DFT results

HSE06+D3 run on monoclinic As4S2TeSeCl4 (No. 8) finished: average of the 6 shortest interatomic distances from the As site = 2.706 Å